First-principles data

1. Ti6IrN4 in Cmcm, orthorhombic: r2SCAN meta-GGA width of hyperbolic range 0.00 eV, mean interband ε2 from 800 to 2500 nm 38
2. CaZnGe2O6 in C2/c, monoclinic: r2SCAN with spin–orbit coupling valence spin splitting 0.00 meV, valence spin splitting coefficient α 0.00 eV Å, conduction spin splitting 0.00 meV, conduction spin splitting coefficient α 0.00 eV Å
3. Cs2ZnF5 in P4/mmm, tetragonal: DFT (PBEsol) energy of formation -2.3 eV/atom
4. Cs2SeTeS in Cc, monoclinic: MACE-MPA-0 (machine-learned potential) volume 44 Å³/atom
5. HgZn3Se2Te2 in R3m, -1% uniaxial strain along [1-100]: Stillinger-Weber (force field) energy relative to the unstrained cell 0.589 meV/atom, uniaxial stress, positive in tension -0.714 GPa
6. TiRuTe in F-43m, cubic: HSE06 hybrid DFT calculated band gap 1.7 eV
7. BeSnAsP in I2_12_12_1, orthorhombic, vacancy on the Be sublattice (V_Be): r2SCAN with HSE06 band edges transition level above valence band (+2/+1) 0.23 eV, transition level below conduction band (+2/+1) 1.14 eV
8. KAuAmSe3 in Cmcm: r2SCAN+rVV10 states at Fermi level with spin-orbit coupling 0.37 per eV per atom
9. CaPtAuAl2 in P4/nmm, tetragonal, neutral vacancy on the Ca sublattice (V_Ca), supercell of 30 atoms: HSE06 hybrid DFT density of states within about 0.4 eV of the Fermi level 0.420 states/eV per atom
10. amorphous Nb58Zr18Te24 oxide: r2SCAN+rVV10 (remark: a learned potential made the glass) density 4.86 g/cm³
11. MgHgSe2 in P-4m2, tetragonal: r2SCAN+rVV10 energy of formation -0.8 eV/atom
12. TlUO3F in P2_1/m, monoclinic: r2SCAN meta-GGA electron density of states mass 28 m_e, effective density of conduction states at 300 K 3.8e+21 per cm³, distance to the next conduction band 0.00 eV, hole mass 6.3 m_e, hole density of states mass 6.6 m_e, effective density of valence states at 300 K 4.3e+20 per cm³
13. cubic lanthanum oxide in Ia-3, cubic: r2SCAN meta-GGA energy of formation -3.7 eV/atom; vs measured: La2O3 (hexagonal, P-3m1): formation enthalpy -428.7 kcal/mol (298.15 K)
14. natisite-type Li2TiGeO5: r2SCAN with spin–orbit coupling valence spin splitting 0.00 meV, valence spin splitting coefficient α 0.00 eV Å, conduction spin splitting 0.00 meV, conduction spin splitting coefficient α 0.00 eV Å
15. Sr3HgF8 in Pm-3m, cubic: B3LYP (remark: doubtful: it includes the strain energy of another functional's geometry) energy of mixing from SrF2 and HgF2 in the Fm-3m structure 5.318 meV/atom
16. TaCrP in Pnma, orthorhombic: r2SCAN meta-GGA calculated band gap with spin-orbit coupling 0.00 eV